{"compound": "CeAgP4O12", "space_group": "P2_1/c, #14", "method": "r2SCAN+U", "conventional cell volume (72 atoms) [Å³]": 968.4, "volume per atom [Å³]": 13.45}
{"compound": "K2GeTeO6", "space_group": "R3, #146", "method": "DFT-r2SCAN", "conventional cell volume (hexagonal axes, 30 atoms) [Å³]": 427.5}